First-principles data

tetragonal Sc2MgZrN (space group No. 123) by r2SCAN meta-GGA => elastic constant C11 193 GPa, elastic constant C12 60.2 GPa, elastic constant C13 58.5 GPa, elastic constant C33 245 GPa, elastic constant C44 84.9 GPa, elastic constant C66 87.9 GPa
Ag2Te2S5 (space group Ima2) by r2SCAN+rVV10 => elastic constant C11 56.8 GPa, elastic constant C12 37.5 GPa, elastic constant C13 14.3 GPa, elastic constant C22 61.0 GPa, elastic constant C23 17.7 GPa, elastic constant C33 32.9 GPa
monoclinic Pt5Si (space group No. 12) by r2SCAN meta-GGA => elastic constant C46 -9.9 GPa
Ag5Zn2F12 (space group C2/m) by r2SCAN meta-GGA => elastic constant C44 10.4 GPa, elastic constant C55 11.0 GPa, elastic constant C66 0.8 GPa, elastic constant C15 3.8 GPa, elastic constant C25 -2.8 GPa, elastic constant C35 -0.5 GPa
Tl4Nb2S11 (space group P-1) by r2SCAN+rVV10 => elastic constant C44 8.2 GPa, elastic constant C55 10.9 GPa, elastic constant C66 12.4 GPa, elastic constant C14 -3.8 GPa, elastic constant C15 2.3 GPa, elastic constant C16 -1.8 GPa
hexagonal SmCo4B (space group No. 191) by r2SCAN meta-GGA => elastic constant C11 251 GPa, elastic constant C12 116 GPa, elastic constant C13 105 GPa, elastic constant C33 304 GPa, elastic constant C44 73.8 GPa
C15 PrMg2 by r2SCAN meta-GGA => elastic constant C11 58.9 GPa, elastic constant C12 29.9 GPa, elastic constant C44 26.4 GPa
orthorhombic UPtGe (space group No. 62) by r2SCAN meta-GGA => elastic constant C11 133 GPa, elastic constant C12 66.9 GPa, elastic constant C13 91.6 GPa, elastic constant C22 234 GPa, elastic constant C23 117 GPa, elastic constant C33 225 GPa
orthorhombic Rb2NaGaSb2 (space group No. 72) by r2SCAN+rVV10 => elastic constant C44 7.1 GPa, elastic constant C55 17.3 GPa, elastic constant C66 8.7 GPa
Ca2LuSbO6 (space group R-3) by r2SCAN meta-GGA => elastic constant C15 -8.2 GPa
hexagonal Y6MoSb2 (space group No. 189) by r2SCAN+rVV10 => elastic constant C11 117 GPa, elastic constant C12 44.4 GPa, elastic constant C13 40.7 GPa, elastic constant C33 82.3 GPa, elastic constant C44 49.3 GPa
tetragonal YScPd2 (space group No. 123) by r2SCAN meta-GGA => elastic constant C11 159 GPa, elastic constant C12 76.9 GPa, elastic constant C13 82.2 GPa, elastic constant C33 165 GPa, elastic constant C44 33.8 GPa, elastic constant C66 36.8 GPa